First-principles data

Crystal; Space group; Functional; Result
Cd₂Hg₃MgO₆; Cm, No. 8; SevenNet-l3i5 (machine-learned potential); unit-cell volume (Z = 2) 405.6 Å³
Hg₄In₃Mg₁₁; Fm3̄m, No. 225; r²SCAN; "unit cell volume (144 atoms) 3367 Å³; volume per atom 23.38 Å³"